Calculated properties

monoclinic Ca₂CuGe₂ in #12; DFT (r2SCAN); heat of formation: -0.6 eV per atom
rhombohedral Pb₄CdSe₅ in #166; DFT (r2SCAN); heat of formation: -0.7 eV per atom
tetragonal Ti₄NiZn in #123; hybrid DFT (HSE06) (remark: doubtful: it includes the strain energy of another functional's geometry); heat of formation: -0.2 eV per atom
Rb3K3CrBr8 in C2/m; r²SCAN+U+rVV10; heat of formation: -1.8 eV per atom
cubic Mo₂₆Au in #229; DFT (r2SCAN); heat of formation: 0.1 eV per atom
InSeBr in P3m1; RPA@r²SCAN; heat of formation: -0.8 eV per atom
Na6Ag7 in R-3m; DFT (r2SCAN); heat of formation: 0.0 eV per atom
tetragonal SrIr₄B₄ in #86; DFT (r2SCAN); heat of formation: -0.5 eV per atom
Nb2MoO7 in P21/c; r²SCAN+rVV10; heat of formation: -2.7 eV per atom
orthorhombic LaPtAl₂ in #63; DFT (r2SCAN); heat of formation: -1.0 eV per atom
monoclinic Y₄As₂SbBi in #10; hybrid DFT (HSE06) (remark: doubtful: it includes the strain energy of another functional's geometry); heat of formation: -1.5 eV per atom
trigonal YScInN₃ in #156; DFT (LDA); heat of formation: -1.5 eV per atom
rhombohedral AgScS₂ in #166; hybrid DFT (HSE06); heat of formation: -1.4 eV per atom
trigonal MgBe₂F₆ in #162; PET-MAD-S 1.6+D3(BJ) (machine-learned potential); heat of formation: -3.5 eV per atom
tetragonal CaAuZn₂Ga in #107; rev-vdW-DF2 (remark: doubtful: it includes the strain energy of another functional's geometry); heat of formation: -0.4 eV per atom
C16H18N2O9 in P1; r²SCAN+rVV10; heat of formation: -0.5 eV per atom
rhombohedral Ba₄N₂HCl in #166; vdW-DF3-opt2; heat of formation: -1.1 eV per atom
monoclinic Ag₄SnSb in #12; DFT (PBEsol); heat of formation: 0.0 eV per atom
Mo2NbSnS8 in Amm2; rVV10; heat of formation: -0.7 eV per atom
orthorhombic ZrIrSi₂ in #63; DFT (r2SCAN); heat of formation: -0.8 eV per atom
monoclinic Cr₃Co₇ in #12; MACE-MPA-0 (machine-learned potential); heat of formation: 0.1 eV per atom
MgNi3Rh3P4 in P-6m2; DFT (r2SCAN); heat of formation: -0.7 eV per atom
tetragonal Mn₄Co₅Ga in #123; r²SCAN+rVV10; heat of formation: -0.2 eV per atom
orthorhombic Ta₃Mo₅ in #65; PET-MAD-S 1.6 (machine-learned potential); heat of formation: -0.2 eV per atom
SrGa2Bi in P21/m; r²SCAN+rVV10; heat of formation: -0.5 eV per atom
In2SnSe in I-42d; r²SCAN+D3(BJ); heat of formation: -0.3 eV per atom
monoclinic K₂SbBr₅ in #5; MACE-MPA-0 (machine-learned potential); heat of formation: -1.4 eV per atom
gamma-P₃N₅ in #44; DFT (r2SCAN); heat of formation: -0.3 eV per atom; vs experiment: P3N5 (phase not stated): formation enthalpy = -71.4 kcal/mol (relative to white phosphorus)
B-type Sm₂O₃; optB88-vdW; heat of formation: -3.7 eV per atom; vs experiment: formation enthalpy = -437.9 kcal/mol (monoclinic, 298 K)
rhombohedral PuWN₃ in #161; DFT (r2SCAN); heat of formation: -1.1 eV per atom
Zn3BeSe4 in P-43m; DFT (r2SCAN); heat of formation: -0.9 eV per atom
hexagonal LaSeF in #187; DFT (r2SCAN); heat of formation: -3.3 eV per atom